Calculated properties

crystal & symmetry & theory & result & experimental value \\
\hline
Na4Be2SnSi6O18·2H2O & C2/c & r2SCAN shifted to the HSE06 gap & static index of refraction (electronic only) 1.56; high-frequency relative permittivity 2.42; refractive index at a wavelength of 589 nm 1.57; optical anisotropy Δn in the long-wavelength limit 0.013; birefringence at a wavelength of 589 nm 0.013; Abbe number 75 & refractive index 1.581 (sorensenite, single crystal, at 589.3 nm, middle principal value, Kvanefjeld sample) \\
Rb2PtP2 & Cmcm & r2SCAN+rVV10 & E above hull 0.0 meV/atom; cohesion energy 3.61 eV/atom; mass density 5.05 g/cm^3; E$_{form}$ (SOC) -0.617 eV/atom & - \\